First-principles data

crystal; space group; functional; average surface energy of the equilibrium crystal shape [J/m²]; equilibrium morphology flatness; equilibrium crystal shape (ECS) elongation; Wulff shape sphericity Ψ; formation energy at a particle size of 5 nm [eV per atom]
Fe4Co5; I4/mmm; GGA-PBEsol; 2.743; 1; 1.02; 0.96; 0.261